Computed values

According to PBEsol, YFeGa (P4/nmm) (-1% biaxial strain in the (110) plane) has an atomic volume of 18 Å^3/atom.